Calculated properties

Bi1 Ge1 Te3 (P-31m), negative charge carriers (e⁻); r2SCAN + spin-orbit coupling (remark: The undoped crystal's own electrons and holes change the coefficient by 10 μV/K or more up to 10¹⁸ per cm³ at 300 K, up to 10¹⁹ at 600 K and up to 10¹⁹ at 900 K, and the second set's often at heavier doping and lower temperature too. Those values hang on the gap, and on giving electrons and holes the same relaxation time. r2SCAN usually makes a gap too narrow. HSE06 gives these bands a gap of 0.08 eV); thermopower S with 1e+18 carriers/cm³ at 900 K -60 μV/K; thermopower S with 1e+19 carriers/cm³ at 900 K -117 μV/K; thermopower S with 1e+20 carriers/cm³ at 900 K -157 μV/K
As2 Sb4 Se3 (C2/m); r2SCAN+rVV10; DOS at EF with SOC 0.04 per eV per atom
B2 O4 V1 (C2/c); r2SCAN+U; stiffness coefficient c46 14.5 GPa
quadruple perovskite TmCu₃Mn₄O₁₂ (Im-3); r2SCAN+U; bulk modulus B 223 GPa
Bi2Sb3GaTe9 (Cm), sheet, 2 layers; r2SCAN+D4; cleavage energy 0.26 J/m2
Ag1 Cl8 H2 Sb1 (C2/m); r2SCAN+rVV10; me* 3.30 mₑ
Cl3 Yb1 (P4₂/mnm); r2SCAN+rVV10; volume 27.4 Å^3/atom
wurtzite AlN (P6₃mc), interstitial nickel atom; r2SCAN with HSE06 band edges; unpaired electron number in the q = +2 state 2; unpaired electron number in the q = +1 state 1; unpaired electron number in the q = 0 state 0.00; unpaired electron number in the q = -1 state 1
Ga1 La1 Te2 (P2₁/m), substitutional fluorine on the tellurium site, 2e (0.7, 0.25, 0.42); hybrid DFT (HSE06) (remark: further charges may be stable); (+/-) transition level above the valence band 1.24 eV; (+/-) transition level below the conduction band 0.28 eV
Cd1 O1 S1 Sr1 (P6₃mc), at T = 300 K; DFT (r2SCAN); median MFP of heat-carrying phonons 23 nm; median group velocity of heat-carrying phonons 2.3 km s⁻¹; median lifetime of the phonons responsible for heat conduction 10 ps
As1 Si1 Te3 (R-3), As_Te + Te_As antisite pair, charge: 0; r2SCAN+rVV10; formation energy of a close antisite pair 0.57 eV
F1 Mn1 O4 S1 (P-1); r2SCAN+U; convex hull distance ΔE_hull 0.0 meV/atom; mass density 3.29 g/cc
HP2-SiS₂, at T = 600 K; DFT (r2SCAN); frequency at which the normalised accumulated lattice thermal conductivity reaches 50% 44 cm-1; frequency at which the normalised accumulated lattice thermal conductivity reaches 90% 174 cm-1
TaNiRhPt (I-4m2); DFT (r2SCAN); ⟨V_Bader⟩(Ta) 12.1 Å^3; ⟨V_Bader⟩(Ni) 11.3 Å^3; ⟨V_Bader⟩(Rh) 15.4 Å^3; ⟨V_Bader⟩(Pt) 17.8 Å^3
inverse Heusler Mn₂CoSi (F-43m); DFT (r2SCAN); normalized volume derivative of the magnetic moment, (V/M)(dM/dV) 2.06; bulk modulus of elasticity 165 GPa
Cr2 O5 Ti1 (Cmcm); DFT (r2SCAN); mass density 4.38 g/cc; energy above the convex hull of competing phases 42 meV/atom; cohesive energy of the solid 5.95 eV/atom